LiAlSi2N4 (No. 7) was studied in r2SCAN+rVV10, where its conventional cell volume (Z = 2) equals 154.4 Å³.

Within r2SCAN+SOC, Zr12C6AsP2Se3 (No. 189) is found to have a cell volume V of 390.5 Å³, a number of atoms in the cell of 24 and a volume per atom of 16.27 Å³.

Within WC, Zr2CoNiBi2 (No. 115) is found to have a volume of the unit cell (6 atoms) of 118.4 Å³ and a volume per atom of 19.73 Å³.

Sc4Ir3RhPt4Zn4 (No. 215) was studied in PET-OMat-S (machine-learned potential), where its unit cell volume (16 atoms) equals 250.7 Å³.

Within r2SCAN+rVV10, TaCCl4F4 (No. 1) is found to have a volume of the unit cell (20 atoms) of 415.2 Å³.

Within r2SCAN+rVV10, K3U2VTe6 (No. 12) is found to have a volume of the conventional unit cell of 823.4 Å³, a number of atoms in the cell of 24 and a volume per atom of 34.31 Å³.

Within LDA, MgSiN2 (No. 8) is found to have a unit cell volume (Z = 4) of 168.0 Å³.

ThPo2 (P-3m1) was studied in HSE06+D3, where its unit cell volume equals 116.3 Å³, its number of formula units Z equals 1 and its volume per atom equals 38.77 Å³.

YGeI (No. 164) was studied in r2SCAN, where its volume of the conventional unit cell (6 atoms) equals 183.8 Å³.

Within PBE, Sn2Ge3 (No. 166) is found to have a unit cell volume (hexagonal axes) of 863.5 Å³, a number of formula units Z of 6 and a volume per atom of 28.78 Å³.

Ga3SiCP3 (No. 6) was studied in PBEsol, where its unit cell volume equals 136.9 Å³, its number of formula units Z equals 1 and its volume per atom equals 17.11 Å³.

V3Cu4 (No. 191) was studied in PET-MAD-S 1.6 (machine-learned potential), where its cell volume V equals 88.71 Å³ and its number of formula units Z equals 1.